In3NiSc12 in P4/mmm | DFT-r2SCAN | energy of formation -0.3 eV per atom
Si4Ge3Sn in R3m | PET-OMat-S (machine-learned potential) | energy of formation 0.1 eV per atom
praseodymium calcium oxyborate in Cm | DFT-PBE | energy of formation -3.0 eV per atom
InCu2AgS4 in I-42m | DFT-r2SCAN | energy of formation -0.4 eV per atom
Rh3Ti2Mg in P4/mmm | DFT-r2SCAN | energy of formation -0.8 eV per atom
Sc2BiY5O12 in P1 | DFT-PBEsol | energy of formation -3.4 eV per atom
hafnium disilicide in P6222 | DFT-r2SCAN | energy of formation -0.5 eV per atom
CIN in Pmmn | DFT (LDA) (remark: doubtful: it includes the strain energy of another functional's geometry) | energy of formation 0.5 eV per atom [experiment: CIN (R3m): formation enthalpy 166.2 kJ/mol (298 K)]
Bi2YO4I in P4/mmm | DFT-r2SCAN | energy of formation -2.1 eV per atom
Ag3Au2In in P1 | DFT-PBEsol | energy of formation -0.1 eV per atom
Sc2BrF5 in P4/mmm | DFT-r2SCAN | energy of formation -3.9 eV per atom
In4N2PAs in Pmm2 | TM | energy of formation 0.1 eV per atom
AlIn2NAs2 in Cm | DFT-r2SCAN | energy of formation -0.4 eV per atom
Ga4ScY in F-43m | DFT-r2SCAN | energy of formation -0.6 eV per atom
Cu3Mn4Sc2C3 in C2/c | DFT-r2SCAN | energy of formation -0.2 eV per atom
Zr4CaN6 in Cmcm | DFT-r2SCAN | energy of formation -1.8 eV per atom